DFT results

Q: What does PET-OMAD-S (machine-learned potential) give for CaAlGe (P-6m2)?
A: The cell volume V is 66.56 Å³ and the number of formula units Z is 1.

Task: estimate the r2SCAN+U+rVV10 result for InGa2TiBr6 (P-1, no. 2).
Answer: unit-cell volume (Z = 1) 277.2 Å³

Q: What does PBE give for Ho2Mn15Ir2 (R-3m, no. 166)?
A: The volume of the unit cell (hexagonal axes) is 775.8 Å³ and the number of formula units Z is 3.

Q: What does MACE-MPA-0 (machine-learned potential) give for lonsdaleite-type Sn?
A: The volume of the unit cell is 142.3 Å³ and the number of atoms in the cell is 4.

Q: What does r²SCAN give for Y2ZrBeB5 (P-6m2, no. 187)?
A: The cell volume is 108.3 Å³ and the number of formula units Z is 1.

Task: estimate the SevenNet-l3i5 (machine-learned potential) result for YSc2In2N5 (I4/mmm, no. 139).
Answer: cell volume V 257.9 Å³ and number of formula units Z 2

Task: estimate the r2SCAN+rVV10 result for PtIr2 (P-3m1, no. 164).
Answer: conventional cell volume (Z = 1) 43.68 Å³

Q: What does GFN1-xTB (tight binding) give for Ga4NP2As (P3m1)?
A: The cell volume V (Z = 1) is 164.3 Å³.